At the DFT-r2SCAN level, Mg3Ag7Ga2 (space group I4/mmm) shows a 4d-projected electron count per Ag site in the occupied bands of 9.8, an occupied Ag 4d band center relative to the Fermi level of -5.30 eV, a 4s-projected electron count per Ga site in the occupied bands of 1.6, an occupied Ga 4s band center relative to the Fermi level of -6.45 eV, a 4p-projected electron count per Ga site in the occupied bands of 3.1 and an occupied Ga 4p band center relative to the Fermi level of -3.10 eV.

At the DFT-r2SCAN level, Cs3AgHg2F9 (space group P-3m1) shows a 5p-projected electron count per Cs site in the occupied bands of 6.0, an occupied Cs 5p band center relative to the Fermi level of -6.61 eV, a 4d-projected electron count per Ag site in the occupied bands of 9.4, an occupied Ag 4d band center relative to the Fermi level of -2.62 eV, a 5d-projected electron count per Hg site in the occupied bands of 9.9 and an occupied Hg 5d band center relative to the Fermi level of -5.14 eV.

At the DFT-r2SCAN level, Y2Cu3Ga (space group Imm2) shows a 4p-projected electron count per Ga site in the occupied bands of 2.7 and an occupied Ga 4p band center relative to the Fermi level of -2.29 eV.

According to r2SCAN+rVV10, C18H16Br2N4 (space group P2_1/c) has a 2p-projected electron count per C site in the occupied bands of 2.8, an occupied C 2p band center relative to the valence band maximum of -5.08 eV, a 1s-projected electron count per H site in the occupied bands of 0.7, an occupied H 1s band center relative to the valence band maximum of -5.71 eV, a 2p-projected electron count per N site in the occupied bands of 3.3 and an occupied N 2p band center relative to the valence band maximum of -3.74 eV.

According to DFT-r2SCAN, CaHfRu6B4 (space group Pmmm) has a 5d-projected electron count per Hf site in the occupied bands of 2.7, an occupied Hf 5d band center relative to the Fermi level of -2.57 eV, a 4d-projected electron count per Ru site in the occupied bands of 7.3, an occupied Ru 4d band center relative to the Fermi level of -2.76 eV, a 2p-projected electron count per B site in the occupied bands of 2.4 and an occupied B 2p band center relative to the Fermi level of -3.93 eV.

At the r2SCAN+rVV10 level, Ba2SrPd4Sb3 (space group P-4m2) shows a 5p-projected electron count per Sb site in the occupied bands of 4.0 and an occupied Sb 5p band center relative to the Fermi level of -2.87 eV.

According to DFT-r2SCAN, RbKCdF4 (space group I4mm) has a 4p-projected electron count per Rb site in the occupied bands of 6.0, an occupied Rb 4p band center relative to the valence band maximum of -8.08 eV, a 3p-projected electron count per K site in the occupied bands of 6.0, an occupied K 3p band center relative to the valence band maximum of -10.97 eV, a 4d-projected electron count per Cd site in the occupied bands of 9.9 and an occupied Cd 4d band center relative to the valence band maximum of -5.07 eV.

According to DFT-r2SCAN, BiRuO4 (space group C2/c) has a 6s-projected electron count per Bi site in the occupied bands of 1.7, an occupied Bi 6s band center relative to the valence band maximum of -9.01 eV, a 6p-projected electron count per Bi site in the occupied bands of 1.3, an occupied Bi 6p band center relative to the valence band maximum of -4.47 eV, a 4d-projected electron count per Ru site in the occupied bands of 5.6 and an occupied Ru 4d band center relative to the valence band maximum of -4.45 eV.

At the DFT-r2SCAN level, ErPdGe (space group Imm2) shows a 5d-projected electron count per Er site in the occupied bands of 2.0, an occupied Er 5d band center relative to the Fermi level of -2.80 eV, a 4d-projected electron count per Pd site in the occupied bands of 9.2, an occupied Pd 4d band center relative to the Fermi level of -3.63 eV, a 4s-projected electron count per Ge site in the occupied bands of 1.3 and an occupied Ge 4s band center relative to the Fermi level of -9.01 eV.

At the DFT-r2SCAN level, La2Pd3PtAs4 (space group P-4m2) shows a 5d-projected electron count per Pt site in the occupied bands of 9.0, an occupied Pt 5d band center relative to the Fermi level of -3.50 eV, a 4s-projected electron count per As site in the occupied bands of 1.6, an occupied As 4s band center relative to the Fermi level of -11.60 eV, a 4p-projected electron count per As site in the occupied bands of 3.5 and an occupied As 4p band center relative to the Fermi level of -4.01 eV.

At the r2SCAN+U level, NaNpGeO5 (space group C2/c) shows a 4p-projected electron count per Ge site in the occupied bands of 0.9, an occupied Ge 4p band center relative to the valence band maximum of -4.43 eV, a 2p-projected electron count per O site in the occupied bands of 4.8 and an occupied O 2p band center relative to the valence band maximum of -2.79 eV.

According to r2SCAN+rVV10, C6H18Cl2N2O2 (space group P-1) has a 2p-projected electron count per C site in the occupied bands of 2.9, an occupied C 2p band center relative to the valence band maximum of -5.16 eV, a 1s-projected electron count per H site in the occupied bands of 0.6, an occupied H 1s band center relative to the valence band maximum of -5.49 eV, a 2p-projected electron count per O site in the occupied bands of 4.8 and an occupied O 2p band center relative to the valence band maximum of -3.55 eV.